| Compound | Space group | System | Theory | Remark | Result |
|---|---|---|---|---|---|
| AuLa2LiO2Te2 | P-4m2 | -0.75% (001) biaxial strain | HSE | - | V/N 21.5 Å³ per atom |
| W2BiAgO8 | I-4 | - | r²SCAN | signs depend on the cell's orientation | e14 coefficient -0.36 C/m²; e15 coefficient -0.26 C/m²; e31 coefficient 0.77 C/m²; e36 coefficient 0.36 C/m² |
| InF | Fm-3m | - | GGA-PBEsol | - | V/N 19.9 Å³ per atom |
| Ca2Ba3Ge2N6 | C2/c | - | r²SCAN with spin–orbit coupling | - | Eg (r2SCAN+SOC) 1.97 eV |
| monoclinic TiBr4 | - | - | r²SCAN+rVV10 | - | principal component of the electric field gradient at the titanium site 0.28 ×10²¹ V/m²; EFG asymmetry (Ti) 0.48; modulus of the titanium nuclear quadrupole coupling e²Qq/h 1.69 MHz; position of the highest-frequency peak in the titanium NQR spectrum 0.354 MHz |
| vertical ZrNBr/In2Se3-oct heterostructure of monolayers | - | - | r²SCAN+rVV10 | - | interlayer binding energy per unit area 12.67 meV/Å²; interfacial distance 3.542 Å; interface dipole Δ -0.081 eV |
| WNbCaO6 | Pc | - | r²SCAN+U | - | energy separation to the next valence band of the same spin 2.29 eV |
| La3ScS6 | P21/m | - | r²SCAN+rVV10 | - | principal component of the electric field gradient at the scandium site -2.54 ×10²¹ V/m²; EFG asymmetry (Sc) 0.99; modulus of the scandium nuclear quadrupole coupling e²Qq/h 13.5 MHz; position of the highest-frequency peak in the scandium NQR spectrum 2.59 MHz |